Computed values

MgCeTlBr6 (space group P-31c, no. 163) was studied in r2SCAN+U, where its unit cell volume (18 atoms) equals 655.0 Å³.